At the DFT (r2SCAN) level, Rh2RuTi3 (No. 123) shows an imaginary part of the interband dielectric function at 0.5 eV of 59, an imaginary part of the interband dielectric function at 0.75 eV of 30, an imaginary part of the interband dielectric function at 1 eV of 21, an imaginary part of the interband dielectric function at 1.25 eV of 20, an imaginary part of the interband dielectric function at 1.5 eV of 19 and an imaginary part of the interband dielectric function at 2 eV of 18.
According to DFT (r2SCAN), InRh3La2Ge4 (No. 115) has a real part of the relative permittivity at 633 nm of 1.2 and an Im(ε) at 633 nm of 12.
At the DFT (r2SCAN) level, Mn2NbZr (No. 123) shows a magnetization M of 0.0 μB/atom.
According to r2SCAN with HSE06 band edges, interstitial N in ferroelectric LiTaO3 (R3c) (in the growth that favours it most) has a formation energy at the VBM for charge state +5 of -4.30 eV, a formation energy at the VBM for charge state +4 of -3.16 eV, a formation energy at the VBM for charge state +3 of -1.72 eV, a formation energy at the VBM for charge state 0 of 5.42 eV, a formation energy at the VBM for charge state -1 of 8.72 eV and a formation energy at the VBM for charge state -2 of 12.98 eV.
According to DFT (r2SCAN), Rh (P63/mmc) has a formation enthalpy of 0.0 eV per atom.
According to PET-OMat-S (machine-learned potential), CoFeSi (No. 156) has a V/N of 11 Å3/atom.
According to hybrid DFT (HSE06), SnAlRu3Y (No. 187) has a formation enthalpy of -0.3 eV per atom.
At the r2SCAN with HSE06 band edges level, a Gd3Si5/AlSb(110) stack (remark: this method failed a lab check: a barrier's change between two contacts on one III–V crystal; this method failed a lab check: a barrier's change between two nitrides or other such compounds on Si or Ge; 4f levels left out) shows a Schottky barrier height for electrons of 0.82 eV and a Schottky barrier height for holes of 0.75 eV.
According to DFT (r2SCAN), Ce2PS (No. 141) has a ρλ along the worst axis of 25.3 ×10⁻¹⁶ Ω m².
At the PET-MAD-S 1.6 (machine-learned potential) level, HgMg6O7 (No. 166) (remark: without LO-TO splitting) shows a highest-frequency Γ mode without LO–TO splitting of 667 cm⁻¹.
According to WC, cobalt (No. 225) has a magnetization M of 1.6 μB/atom. In the lab, it shows a saturation moment per atom of 1.7 μB (close-packed cubic).
According to DFT (r2SCAN), Ca2Pd3In (R-3m) has a lowest optical-branch frequency at the BZ center (negative for an imaginary mode) of 73.94 cm⁻¹.